Calculated properties

Task: estimate the r2SCAN+rVV10 result for monoclinic Ba₅As₂ [C2/c, No. 15].
Answer: volume of the unit cell (Z = 4) 1175 Å³ and volume per atom 41.96 Å³

Task: estimate the r2SCAN result for PrAsO4 [I41/a].
Answer: unit cell volume (Z = 4) 307.1 Å³

Q: What does PBEsol give for monoclinic Pb₅Se₂Te₃ [C2/m, No. 12]?
A: The cell volume is 628.7 Å³ and the number of atoms in the cell is 20.

Q: What does PET-OMAD-S (machine-learned potential) give for monoclinic YMoN₃ [C2/c, No. 15]?
A: The cell volume is 576.7 Å³ and the number of atoms in the cell is 40.

Q: What does r2SCAN+rVV10 give for tetragonal NiSe [P4/nmm, No. 129]?
A: The unit cell volume (Z = 2) is 71.08 Å³.

Task: estimate the r2SCAN result for orthorhombic CaMgGa₄ [Immm, No. 71].
Answer: unit cell volume 238.3 Å³ and number of atoms in the cell 12

Task: estimate the r2SCAN result for orthorhombic InV₂O₅ [Cmcm, No. 63].
Answer: unit cell volume (Z = 4) 386.2 Å³

Task: estimate the GFN1-xTB (tight binding) result for hexagonal TiO [P6̄m2, No. 187].
Answer: cell volume (Z = 1) 20.70 Å³